First-principles data

[r2SCAN+rVV10] potassium tin chloride (KSn2Cl5) in I4/mcm: isochoric heat capacity (50 K) = 94.4 J/(mol K), isochoric heat capacity (100 K) = 153.6 J/(mol K), isochoric heat capacity (200 K) = 185.6 J/(mol K), isochoric heat capacity (298 K) = 192.8 J/(mol K), isochoric heat capacity (600 K) = 197.6 J/(mol K), isochoric heat capacity (1000 K) = 199.2 J/(mol K)
[r²SCAN] scandium rhodium phosphide (Sc2Rh12P7) in P-6: energy above hull = 38 meV/atom, cohesive energy = 5.58 eV/atom, states at Fermi level = 0.59 per eV per atom, unenhanced Sommerfeld coefficient = 29.2 mJ/(mol K²), density = 8.67 g/cm³